Calculated properties

zircon-type yttrium arsenate [I4₁/amd, No. 141], Sᵢ center by r2SCAN meta-GGA -> volume that one added S atom takes up 18.3 Å³, change of the cell's net moment with one S atom added 0.00 μB